When C$_{20}$H$_{28}$MnNa$_2$O$_{26}$ in C2/m, monoclinic is calculated with r²SCAN+U+rVV10 shifted to the HSE06 gap, the refractive index at 589 nm for light polarized at 20° to a is 1.47, the principal index of refraction at λ = 589 nm with vibration direction 33° from c is 1.80 and the refractive index along the b axis at 589 nm is 1.81.

When YPdZn$_4$ in Cmcm, orthorhombic is calculated with DFT-r2SCAN, the Y-site V$_{zz}$ is -5.86 ×10²¹ V/m², the EFG asymmetry parameter η at the Y site is 0.90, the Pd-site V$_{zz}$ is -6.32 ×10²¹ V/m², the EFG asymmetry parameter η at the Pd site is 0.19, the modulus of the palladium nuclear quadrupole coupling e²Qq/h is 101 MHz and the max. NQR freq. (Pd) is 30.1 MHz.

We ran DFT-r2SCAN on BaCr$_2$P$_2$ in I4/mmm, tetragonal and found that its Ba 5d partial density of states at the Fermi level per eV per Ba atom is 0.16, its Cr 3d partial density of states at the Fermi level per eV per Cr atom is 0.85 and its P 3p partial density of states at the Fermi level per eV per P atom is 0.29.

When holes in Ba$_8$SrB$_6$N$_{12}$ in Pm$\bar{3}$m, cubic is calculated with r²SCAN + spin-orbit coupling, the max. power factor/τ (T = 300 K) is 21 ×10¹⁰ W/(m K² s), the max. power factor/τ (T = 600 K) is 49 ×10¹⁰ W/(m K² s) and the max. power factor/τ (T = 900 K) is 60 ×10¹⁰ W/(m K² s).

We ran HISS+SOC on a (100)-oriented BaMgS$_2$ surface in Pnma, orthorhombic (7.1 Å slab) (remark: doubtful: it includes the strain energy of another functional's geometry) and found that its specific surface energy is 0.60 J/m^2.

We ran DFT-r2SCAN on ScMgAu$_4$Al$_2$ in R$\bar{3}$m, rhombohedral and found that its electronic density of states at the Fermi level N(E$_F$) is 0.37 per eV per atom.

We ran DFT-r2SCAN on Tl$_4$CdPu$_3$O$_{12}$ in Im$\bar{3}$m, cubic and found that its Pu spin moment magnitude (with SOC) is 1.84 μB and its net spin moment with SOC is 5.64 μB per formula unit.

We ran DFT-HSE06 on RbLiCoCl4 in P21/m and found that its calculated minimum vertical gap between the valence and conduction bands is 4.52 eV.